{"compound": "CoNi₃ intermetallic", "space_group": "R3̄m, #166", "system": "+2.4% biaxial strain in the (0001) plane", "method": "MS-PBEl", "density of states within about 0.2 eV of the Fermi level [states/eV per atom]": 0.990, "mean Fermi velocity [10⁵ m/s]": 3.495, "spin polarisation near the Fermi level [%]": -68.65, "largest spin moment on one atom [μB]": 1.770, "lab value": "unstrained CoNi3 (Fm-3m): ordered moment = 1.9 μB (for Co, neutron diffraction)"}
{"compound": "hafnium iron phosphide (Hf₂FeP)", "space_group": "P2₁/m, #11", "method": "r2SCAN", "formation energy [eV/atom]": -0.77}
{"compound": "NbAu2", "space_group": "P6/mmm", "system": "(0001) surface, ending in half a plane of Nb over 2 Au", "method": "r2SCAN", "surface energy [J/m2]": 1.63}
{"compound": "lanthanum vanadium oxide (LaVO₄)", "space_group": "I4₁/a, #88", "method": "r2SCAN", "field gradient Vzz (La) [×10²¹ V/m²]": -8.12, "field gradient's asymmetry (La)": 0.00, "quadrupole coupling size (La) [MHz]": 40.5, "highest NQR line (La) [MHz]": 8.67, "field gradient Vzz (V) [×10²¹ V/m²]": 3.54, "field gradient's asymmetry (V)": 0.00}
{"compound": "Y₃GeC", "space_group": "Cmcm, #63", "method": "r2SCAN", "band centre from the Fermi level (filled shells, C 2p) [eV]": -1.96}
{"compound": "yttrium iridium phosphide (YIrP₂)", "space_group": "I4̄m2, #119", "system": "on the lattice of YNiP2", "method": "r2SCAN", "remark": "without LO-TO splitting", "highest zone-center phonon frequency [cm-1]": 487}
{"compound": "AgAu2Sn4", "space_group": "C2/m", "method": "r2SCAN", "remark": "metallic, and in good metals electrons carry most of the heat", "bulk over shear modulus": 3.62, "longitudinal sound speed [km/s]": 2.97, "transverse sound speed [km/s]": 1.34, "mean sound speed [km/s]": 1.51, "Debye temperature [K]": 155, "minimum lattice thermal conductivity [W/(m K)]": 0.38}
{"compound": "ordered Sr₀.₅Ca₀.₅CuAs", "space_group": "P3̄m1, #164", "method": "r2SCAN", "shear modulus [GPa]": 48.2, "Young's modulus [GPa]": 117, "Poisson ratio": 0.21, "density [g/cm³]": 5.33, "hydrostatic bulk modulus [GPa]": 64.6, "universal anisotropy index": 0.44}
{"compound": "Al₃Rh₂NiZrHf₂", "space_group": "Amm2, #38", "method": "r2SCAN", "elastic constant (C44) [GPa]": 70.4, "elastic constant (C55) [GPa]": 98.8, "elastic constant (C66) [GPa]": 94.1}
{"compound": "LaYPtZn intermetallic", "space_group": "Amm2, #38", "method": "r2SCAN", "formation energy [eV/atom]": -0.79}
{"compound": "BeK₂RbCsAs₂", "space_group": "R3m, #160", "method": "LDA+SOC", "volume [Å³/atom]": 34.6}
{"compound": "VNaO₂F₂", "space_group": "P2₁, #4", "system": "n-type conduction", "method": "HSE06 + SOC", "highest power factor over relaxation time (300 K) [×10¹⁰ W/(m K² s)]": 31, "highest power factor over relaxation time (600 K) [×10¹⁰ W/(m K² s)]": 45, "highest power factor over relaxation time (900 K) [×10¹⁰ W/(m K² s)]": 52}
{"compound": "γ-Ga", "method": "r2SCAN", "density [g/cm³]": 6.34, "lab value": "Ga (face-centred orthorhombic, Cmce): density = 5.91 g/cm³ (293 K)"}
{"compound": "Mg₃HfIr₄ intermetallic", "space_group": "Im3̄m, #229", "system": "spin-orbit: if heavy", "method": "Eliashberg theory (on r2SCAN's linear response, with PBEsol's spin-orbit correction)", "superconducting temperature by isotropic Eliashberg theory in r2SCAN, with any correction for spin-orbit coupling [K]": 0.0, "superconducting temperature by anisotropic Eliashberg theory in r2SCAN, with any correction for spin-orbit coupling [K]": 0.0, "electron-phonon coupling λ": 0.14, "logarithmic mean energy of the phonons that couple [meV]": 13.6, "Sommerfeld coefficient γ in r2SCAN, with any correction for spin-orbit coupling [mJ/(mol K²)]": 6.47, "product of λ and the phonons' mean square energy in r2SCAN, with any correction for spin-orbit coupling [meV²]": 45}
{"compound": "ThCo₂Be₃Al₆ intermetallic", "space_group": "P6/mmm, #191", "method": "r2SCAN", "shear modulus [GPa]": 65, "Young's modulus [GPa]": 164}
{"compound": "crystalline TaTi deposited on Al₂O₃", "method": "r2SCAN with HSE06 band edges", "remark": "a learned potential made the glass; doubtful", "hole barrier [eV]": 4.397}
{"compound": "zirconium titanium indium nitride (Zr₄Ti₂In₃N₃)", "space_group": "C2/c, #15", "method": "r2SCAN", "volume [Å³/atom]": 16.4}
{"compound": "In₄SiTe₃Se", "space_group": "Pa3̄, #205", "method": "r2SCAN+rVV10", "bulk modulus [GPa]": 33}
{"compound": "film of MgAg(100) on SrGeTeO₆(112̄2)", "method": "r2SCAN+rVV10", "remark": "this method failed a lab check: work of separation", "work of separation [J/m²]": 3.08}
{"compound": "ordered Sn₀.₂Ge₀.₄Si₀.₄", "space_group": "Imm2, #44", "method": "PBEsol", "lowest optical phonon at the zone centre (negative if imaginary) [cm⁻¹]": 50.62}
{"compound": "Y2SnSi", "space_group": "Amm2", "method": "r2SCAN", "states at Fermi level with spin-orbit coupling [per eV per atom]": 0.46}
{"compound": "zirconium tin antimonide (Zr₅SnSb₂)", "space_group": "I4/mcm, #140", "method": "r2SCAN", "interband ε2 (0.5 eV)": 54, "interband ε2 (0.75 eV)": 38, "interband ε2 (1 eV)": 36, "interband ε2 (1.25 eV)": 25, "interband ε2 (1.5 eV)": 20, "interband ε2 (2 eV)": 14}
{"compound": "potassium cadmium bromide (K₂CdBr₄)", "space_group": "P2₁, #4", "method": "HSE06", "theoretical least direct gap [eV]": 4.49, "theoretical band gap with spin-orbit coupling [eV]": 4.38, "theoretical least direct gap with spin-orbit coupling [eV]": 4.38}
{"compound": "wurtzite ZnO", "space_group": "P6₃mc, #186", "system": "Mo substituting for Zn (MoZn), in the growth that favours it most", "method": "r2SCAN with HSE06 band edges", "remark": "further charges may be stable", "formation energy with Fermi level at valence band top (charge +4) [eV]": -4.42, "formation energy with Fermi level at valence band top (charge +2) [eV]": -2.63}